* C₁₄H₂₈N₂O₆ (P-1): r2SCAN+rVV10 cell volume 389.0 Å³, number of formula units Z 1
* Ni3In5Sn3Sb (Amm2): DFT (PBEsol) cell volume (Z = 2) 524.9 Å³
* Cu2TlAlTe4 (I-42m): DFT (r2SCAN) cell volume (16 atoms) 469.9 Å³
* Ba₃Sr (Pmm2): mBEEF cell volume 262.3 Å³, number of formula units Z 1
* ZnGeO₃ (R32): hybrid DFT (HSE06) cell volume (hexagonal axes, Z = 6) 293.1 Å³
* Mg₂Cu₃Si (R-3m): hybrid DFT (HSE06) cell volume (hexagonal axes) 258.2 Å³, number of atoms in the cell 18
* Cs2SrV4O12 (P4/mmm): DFT (PBE) cell volume (Z = 1) 363.0 Å³
* CrAlSe₃ (P2₁/m): rVV10 cell volume 240.9 Å³, number of atoms in the cell 10
* VNi₈B₂ (C2/m): DFT (r2SCAN) cell volume 217.6 Å³, number of atoms in the cell 22
* LiCuThSe₃ (Cmcm): hybrid DFT (HSE06) cell volume 646.1 Å³, number of formula units Z 4, volume per atom 26.92 Å³
* ZrNbCN (Pmma): PET-OMat-S (machine-learned potential) cell volume 94.37 Å³, number of formula units Z 2
* ordered In₀.₅Ga₀.₅Se₀.₅Te₀.₅ (P-6m2): PET-OMat-S+D3(BJ) (machine-learned potential) cell volume (8 atoms) 235.6 Å³
* Ta₄Co₃ (P6/mmm): vdW-DF-C09 cell volume (Z = 1) 99.51 Å³
* HfV₃N₄ (I4/mmm): DFT (r2SCAN) cell volume 151.9 Å³, number of formula units Z 2, volume per atom 9.492 Å³
* ScAlO₃ (R3c): rigid-ion Morse (force field) cell volume (hexagonal axes) 301.2 Å³, number of formula units Z 6
* Rh₆NiCu (C2/m): DFT (r2SCAN) cell volume (16 atoms) 210.5 Å³, volume per atom 13.16 Å³